crystal; space group; case; functional; remark; result; measured
trigonal TiRe2; P-3m1, trigonal; -; r2SCAN; -; formation energy from the elements -0.3 eV/atom; -
monoclinic AgP2VSe6; C2, monoclinic; 2D form, 1-layer; r2SCAN+D3(BJ); doubtful: the reference from which the result counts may be unsound; cleavage energy 0.3 J/m²; -
hexagonal WSTe; P-6m2, hexagonal; under uniaxial strain of +3.6% in the [11-20] direction, other dimensions fixed; PBEsol0; doubtful: it includes the strain energy of another functional's geometry; E(ε) − E(0) 19.28 meV per atom; -
orthorhombic KB5C; Pnma, orthorhombic; -; HSE06; -; calculated band-gap energy 1.9 eV; -
Mn3VO4; Pm-3m; -; PBE+U; -; mass per unit volume 5.17 g/cm3; -
monoclinic Cu3MgBr5; Cm, monoclinic; -; r2SCAN+rVV10; -; bulk modulus K 29 GPa; -
Li2SrGeS4; I-42m; -; r2SCAN+rVV10; -; "mass per unit volume 3.03 g/cm3; decomposition energy (negative if stable) -42 meV per atom; crystal binding energy relative to isolated atoms 4.14 eV/atom"; density = 3.027 g/cm³ (tetragonal, X-ray density)
B2 ScRu; -; -; PBEsol; -; "electronic density of states near the Fermi level (within about 0.4 eV) 0.917 states/eV per atom; shear modulus (VRH average) 57.72 GPa; Hill-averaged Young's modulus 154.2 GPa; elastic constant C11 261.9 GPa; elastic constant C12 103.9 GPa; elastic constant C44 46.70 GPa"; Young's modulus = 155 GPa (B2)
monoclinic barium chlorite; C2/m, monoclinic; -; r2SCAN+rVV10; -; "lowest optical phonon frequency 63 1/cm; highest Γ-point phonon frequency including LO–TO splitting 905 1/cm; total width of the hyperbolic bands 246 1/cm; lowest polar transverse optical phonon frequency ωTO 114 1/cm"; -
(001)-oriented tetragonal NdNi2Si2 surface; I4/mmm, tetragonal; -; RPBE; -; RPBE adsorption energy of N -0.90 eV; -
B2 ScAg; Pm-3m; +2% uniaxial strain along [001]; PBEsol; -; "lowest optical-branch frequency at the BZ center (negative for an imaginary mode) 166.3 1/cm; phonon-limited basal-plane resistivity at 300 K 21.78 μΩ-cm; phonon resistivity ρph parallel to c at T = 300 K 23.34 μΩ-cm; λ 0.394; 300 K electron mean free path 4.798 nm"; -
hexagonal SrGaSi; P-6m2, hexagonal; -; isotropic Eliashberg theory in PBEsol; -; superconducting transition temperature from isotropic Eliashberg theory 7.5 K; -
rhombohedral La2ON; R-3m, rhombohedral; -; phonons alone in PBEsol, at 300 K; -; electronic mean free path ℓ at T = 300 K 8.6 nm; -
monoclinic diantimony trioxide; C2/m, monoclinic; -; r2SCAN+rVV10; -; magnetic moment per atom 0.0 Bohr magnetons per atom; -
hexagonal Ca2MgCd3; P63/mmc, hexagonal; wavelength: 300, thickness: 10; PBEsol, from the optical spectrum; -; plasma frequency of the conduction electrons 4.65 eV; -
antifluorite dirubidium telluride; -; -; PBEsol; -; bulk modulus K 13 GPa; -
YCuMgS3; Cmcm; -; HSE06; -; calculated band-gap energy 2.1 eV; -
rhombohedral Sn2Mo3O8; R3m, rhombohedral; -; r2SCAN+rVV10; -; formation energy from the elements -1.9 eV/atom; -
Li3Lu(BO3)2; P-3; -; r2SCAN; -; formation energy from the elements -2.8 eV/atom; -
hexagonal boron nitride; P-6m2, hexagonal; 2D form, 1-layer; rev-vdW-DF2; -; cleavage energy 0.4 J/m²; -
MnFe2P; Fm-3m; -; r2SCAN; -; "maximum on-site magnetic moment 2.87 μB; saturation magnetisation μ_0M_s 0.00 T; magnitude of the spin polarization at the Fermi level 0.0 %; ferromagnetic stabilization energy relative to the lowest competing magnetic order -7 meV per magnetic atom"; -
hexagonal tantalum disilicide; -; -; PBEsol; -; "mass per unit volume 9.164 g/cm3; mean nearest-neighbour distance 2.566 Å; lattice parameter a 4.766 Å; c-axis length 6.554 Å; mean Ta-site bond distance (CN = 10) 2.691 Å"; density = 9140 kg/m³ (C40), a = 4.784 Å (hexagonal)
BaCu3InS4; Ama2; -; r2SCAN; -; magnetic moment per atom 0.0 Bohr magnetons per atom; -
cubic Cs3NaI4; Pm-3m, cubic; -; PBEsol; -; bulk modulus K 11 GPa; -